Simulation summary

Crystal; Symmetry; Theory; Result
TiInO3; R3c; PET-OMat-S (machine-learned potential); "volume of the unit cell (hexagonal axes) 359.1 Å³; number of atoms in the cell 30"
C2H6Hg; P2_1/c; r²SCAN+D3(BJ); "volume of the unit cell (36 atoms) 377.4 Å³; volume per atom 10.48 Å³"
TiMoAl; P63/mmc; PET-MAD-S 1.6 (machine-learned potential); "volume of the unit cell 93.59 Å³; number of atoms in the cell 6"
Cs2BaH4; I-42d; DFT (r2SCAN); "volume of the unit cell 666.1 Å³; number of formula units Z 4"